Simulation summary

MnWBr5 in C222_1 by r2SCAN+U+rVV10 -> magnetic moment per formula unit 0.00 μB
LuPtAl in Pnma by r2SCAN -> total spin moment 0.00 μB/formula unit
Mn2Ni in I4/mmm by LDA (remark: not the ground state) -> total spin moment 0.10 μB per formula unit
MgIn6Ti(BO3)8 in R-3 by r2SCAN -> magnetic moment per formula unit 0.00 μB
Ta3FePt in Cmme by r2SCAN (remark: another spin order may be lower) -> total magnetic moment per formula unit 2.05 μB
Tl2MnTe3O12 in R-3m by r2SCAN -> magnetic moment 0.00 μB/formula unit
Sc2Cr5C4 in Pbam by PBE -> magnetic moment 0.00 μB per formula unit
Rb2CuCl3F in Amm2 by r2SCAN+rVV10 -> magnetic moment 0.00 μB per formula unit
Cs3H(SH)2 in C2/m by r2SCAN -> total spin moment per formula unit 0.00 μB
SrLaMgFeO5 in P4mm by HSE06 -> net magnetic moment 0.00 μB per formula unit
Pb4Hf3TiO12 in Pm by r2SCAN -> total magnetic moment per formula unit 0.00 μB
PbYBiZrO6 in P2/c by r2SCAN+rVV10 -> magnetic moment 0.00 μB/formula unit
Ge2As4Te3 in P-3m1 by r2SCAN+rVV10 -> total magnetic moment 0.00 μB per formula unit
L12 TiZn3 in Pm-3m by r2SCAN -> magnetic moment 0.00 μB per formula unit
Sr2Cu3O5 in Cmmm by r2SCAN -> net magnetic moment 0.00 μB per formula unit
La4CoCd in F-43m by r2SCAN -> magnetic moment 0.00 μB per formula unit
TlCuO in Pnma by r2SCAN+U -> magnetic moment per formula unit 0.00 μB
ReAl4 in Im-3m by r2SCAN -> net magnetic moment 0.00 μB/formula unit
Ba2AuN in Pbcm by r2SCAN+rVV10 -> total magnetic moment per formula unit 0.00 μB
PuHfF6 in Fm-3m by r2SCAN -> net magnetic moment 5.96 μB per formula unit
SrUTi2O6 in Pmn2_1 by r2SCAN -> net magnetic moment 2.08 μB per formula unit
Co2PdNi in P2_1/m by PBEsol (remark: another spin order may be lower) -> net magnetic moment 4.42 μB/formula unit
YCuFeO4 in P2/m by r2SCAN+U -> total spin moment 0.00 μB/formula unit
potassium iodide (KI) in Fm-3m by PBE -> magnetic moment 0.00 μB/formula unit